With DFT-r2SCAN, we obtain for intermetallic FeCo₂Ir₉ (No. 123) an average Bader charge of Fe of 0.92 e, an average Bader charge of Co of 0.64 e and an average Bader charge of Ir of -0.25 e.
Calculations on the potassium thallium plutonium fluoride K₂TlPuF₆ (No. 14) with r²SCAN+U yield an onset of opposite-spin states below the top of the valence band of 2.91 eV and an absolute difference between majority- and minority-spin CBM energies of 0.14 eV.
With DFT-r2SCAN, we obtain for a (011) slab of thallium copper hafnium selenide TlCuHfSe₃ (No. 63) (Cu-terminated, with Se beneath) a shift of the outer Cu atoms toward the vacuum, relative to the slab midplane of -0.28 Å.
Calculations on a hydrogen vacancy defect in BaCl₂·H₂O (No. 62) (Wyckoff position 4c at (0.08, 0.25, 0.66)) with DFT-HSE06 yield a donor level (+1/0) above E_v of 1.56 eV, a donor ionization energy (+1/0) of 5.06 eV, an acceptor ionization energy (0/−1) of 1.82 eV and an acceptor level (0/−1) below E_c of 4.79 eV.
Calculations on the francium lithium gallium fluoride Fr₂LiGa₃F₁₂ (No. 166) with DFT-r2SCAN yield a m_e* (∥ ab) of 0.50 m_e and a m_e* along c of 0.53 m_e.
Calculations on B in place of Ge or Si at the interface of Si0.5Ge0.5 on Si(110) (0.6×10¹⁴ per cm²) with DFT-r2SCAN (remark: the alloy is an ordered stand-in) yield a segregation energy relative to bulk silicon of -0.17 eV and a dopant energy at the interface relative to that in bulk Si₀.₅Ge₀.₅ of 0.07 eV.
Calculations on the calcium ruthenium phosphide Ca₅Ru₁₉P₁₂ (No. 189) with DFT-r2SCAN yield a density of 7.75 g/cm³, a decomposition energy ΔE_d (compound minus competing phases) of 23 meV atom⁻¹, an atomisation energy per atom of 5.52 eV atom⁻¹ and a N(E_F) of 0.67 per eV per atom.
Calculations on the chromium vanadium sulfide Cr₂VS₄ (No. 12) with DFT-r2SCAN yield a vib. free energy (50 K) of 47 meV atom⁻¹, a vib. free energy (100 K) of 45 meV atom⁻¹, a vib. free energy (200 K) of 35 meV atom⁻¹, a vib. free energy (298 K) of 15 meV atom⁻¹, a vib. free energy (600 K) of -86 meV atom⁻¹ and a vib. free energy (1000 K) of -279 meV atom⁻¹.